Computed values

tetragonal BaW2P2 (I4/mmm) was studied in DFT-r2SCAN, where its ε_2 at 0.5 eV excluding the intraband (Drude) term equals 20, its ε_2 at 0.75 eV excluding the intraband (Drude) term equals 14, its ε_2 at 1 eV excluding the intraband (Drude) term equals 9.1, its ε_2 at 1.25 eV excluding the intraband (Drude) term equals 9.0, its ε_2 at 1.5 eV excluding the intraband (Drude) term equals 11 and its ε_2 at 2 eV excluding the intraband (Drude) term equals 15.

Sr2Pd2Sn (C2/c) was studied in DFT-r2SCAN, where its ε_2 at 0.5 eV excluding the intraband (Drude) term equals 53, its ε_2 at 0.75 eV excluding the intraband (Drude) term equals 27, its ε_2 at 1 eV excluding the intraband (Drude) term equals 21, its ε_2 at 1.25 eV excluding the intraband (Drude) term equals 24, its ε_2 at 1.5 eV excluding the intraband (Drude) term equals 18 and its ε_2 at 2 eV excluding the intraband (Drude) term equals 14.